According to PBEsol ΔSCF, Sr3H10B2F2 (space group P-1) has a Ce³⁺ Stokes shift of 0.47 eV.